| Compound | Symmetry | Method | Remark | Result |
|---|---|---|---|---|
| Co2Ni2PtBe | P4/mmm, No. 123 | r²SCAN | the magnetic order is undecided | magnetic moment per formula unit 0.00 μB |
| SrBi2Nb8O8F32 | P2, No. 3 | r2SCANh | - | total magnetic moment 0.00 μB/formula unit |